| Formula | Symmetry | Case | Functional | Result |
|---|---|---|---|---|
| MgSr2Te3 | Pnma | - | r2SCAN+rVV10 | energy above the hull (EAH) 59 meV atom⁻¹; crystal binding energy relative to isolated atoms 3.85 eV atom⁻¹; volumetric mass density 4.77 g cm⁻³; E_form (SOC) -1.635 eV atom⁻¹ |
| C5H9Al3FN2O12P3 | P-1 | - | r2SCAN+rVV10 | energy above the hull (EAH) 91 meV atom⁻¹; crystal binding energy relative to isolated atoms 5.24 eV atom⁻¹; volumetric mass density 2.16 g cm⁻³ |
| AsPSiZn | I212121 | vacancy on the As sublattice (V(As)) | r2SCAN with HSE06 band edges | spectral width of the emission at room temperature (h⁺ capture, initial q = -1) 0.36 eV |
| Na3PaSn2Te6 | C2/m | - | r2SCAN+rVV10 | E_f -0.85 eV atom⁻¹ |